DFT results

| crystal | functional | remark | magnetic moment per formula unit [μB] |
|---|---|---|---|
| α-KYbW2O8 | r2SCAN meta-GGA | in its own antiferromagnetic order | 0.00 |